Simulation summary

compound & symmetry & functional & result \\
\hline
BiAsSe₂Te & No. 160 & PBE+D3(BJ) & cell volume (hexagonal axes, Z = 3) 400.0 Å³ \\
PtSr₃ & No. 182 & r²SCAN & cell volume 339.8 Å³; number of formula units Z 2; volume per atom 42.48 Å³ \\
AgZn2AlS4 & I-42m & LDA & cell volume (Z = 2) 314.7 Å³ \\
Ga₄FeCuO₈ & No. 2 & r2SCAN+U & cell volume (Z = 4) 587.4 Å³ \\
L10 PtPd & - & GGA-PBE & cell volume (Z = 1) 30.75 Å³ \\
YGeTe₃ & No. 36 & r2SCAN+rVV10 & cell volume (Z = 8) 1366 Å³ \\
CrLiSi₂O₆ & No. 14 & r2SCAN+U & cell volume 404.4 Å³; number of formula units Z 4 \\
La2Zn2O5 & Ima2 & r²SCAN & cell volume 495.7 Å³; number of formula units Z 4 \\
Al₂₀MgLi₂ & No. 107 & r²SCAN & cell volume (46 atoms) 749.3 Å³ \\
In₂Zr₃Ba₃N₂ & No. 115 & GGA-PBEsol & cell volume (10 atoms) 242.2 Å³ \\
Pu₃Cs₂O₆ & No. 12 & r2SCAN+U & cell volume 469.3 Å³; number of atoms in the cell 22; volume per atom 21.33 Å³ \\
Al₂Pd₂ZrHf & No. 189 & GGA-PBEsol & cell volume 310.2 Å³; number of formula units Z 3 \\
Nb₄Ni & No. 12 & MACE-MPA-0 (machine-learned potential) & cell volume (10 atoms) 168.6 Å³ \\
Sr2PtAuAl12 & I4/mmm & r2SCAN-L & cell volume 640.9 Å³; number of atoms in the cell 32 \\
La5Ge2Bi2 & Cmce & r2SCAN+rVV10 & cell volume (Z = 4) 1155 Å³ \\
Cu2ZnAl & P4/mmm & r²SCAN & cell volume (Z = 1) 50.48 Å³ \\